According to MACE-MPA-0+D3(BJ) (machine-learned potential), a 2D slab of CaOCl in C2/m (1-layer-thick film) has an energy of cleavage of 0.23 J/m^2. According to rVV10, a 2D slab of Sn₂Zr₂S₇Se in Pm (1-layer-thick film) has an energy of cleavage of 0.36 J/m^2. According to rVV10, a 2D slab of PtHf₂Se₃Te₃ in Cm (thickness of 2 layers) has an energy of cleavage of 0.43 J/m^2. According to PET-MAD-S 1.6+D3(BJ) (machine-learned potential), a 2D slab of gamma-indium monoselenide (thickness of 2 layers) has an energy of cleavage of 0.30 J/m^2. According to r2SCAN+D3(BJ), a 2D slab of PtSn₃S₈ in P2/m (thickness of 2 layers) has an energy of cleavage of 0.32 J/m^2. At the r2SCAN+D3(BJ) level, a 2D slab of Sn₃TiS₇Se in Pm (1-layer-thick film) shows an energy of cleavage of 0.30 J/m^2. According to rVV10, a 2D slab of MoSTe in Pmmn (1-layer-thick film) has an energy of cleavage of 0.43 J/m^2. At the rVV10 level, a sheet of AsSe2 in C2 (2 layers) shows an energy of cleavage of 0.43 J/m^2. At the rev-vdW-DF2 level, a 2D slab of Sn₂S₂SeTe in Pm (1-layer-thick film) shows an energy of cleavage of 0.30 J/m^2. According to r2SCAN+D3(BJ), a 2D slab of ReWS₃Se in Cm (thickness of 3 layers) has an energy of cleavage of 0.49 J/m^2. According to rev-vdW-DF2, a 2D slab of Sn₃TiS₈ in P2/m (thickness of 2 layers) has an energy of cleavage of 0.31 J/m^2. According to rev-vdW-DF2, a sheet of InSbS4 in P2/m (1 layer) has an energy of cleavage of 0.30 J/m^2.